Simulation summary

Task: estimate the r²SCAN+rVV10 result for the cesium lithium palladium iodide Cs$_{2}$LiPdI$_{5}$ in P4/mmm, No. 123.
Answer: volume of the unit cell 363.3 Å³ and number of atoms in the cell 9

Q: What does GGA-PBE give for Cu2PbP2Cl2 in Fmm2?
A: The volume of the conventional unit cell is 657.9 Å³, the number of atoms in the cell is 28 and the volume per atom is 23.49 Å³.

Q: What does GFN1-xTB (tight binding) give for SiGe in R$\bar{3}$m, No. 166?
A: The unit cell volume (hexagonal axes) is 276.4 Å³, the number of formula units Z is 6 and the volume per atom is 23.03 Å³.

Task: estimate the r²SCAN+U result for the neodymium cobalt aluminum oxide Nd$_{2}$CoAlO$_{6}$ in P2$_{1}$/c, No. 14.
Answer: volume of the unit cell (20 atoms) 213.0 Å³

Q: What does r²SCAN give for the iron nickel telluride FeNi$_{2}$Te$_{4}$ in C2/m, No. 12?
A: The volume of the conventional unit cell is 279.2 Å³ and the number of atoms in the cell is 14.

Q: What does HISS+SOC give for YGaOSe$_{2}$ in P4/nmm, No. 129?
A: The unit cell volume is 192.9 Å³ and the number of formula units Z is 2.

Q: What does r²SCAN give for the rubidium aluminum oxide RbAlO$_{2}$ in Fd$\bar{3}$m, No. 227?
A: The volume of the unit cell (32 atoms) is 521.9 Å³.

Q: What does GGA-PBE give for Cs4BiTaF12 in P-3m1?
A: The cell volume (Z = 1) is 425.8 Å³.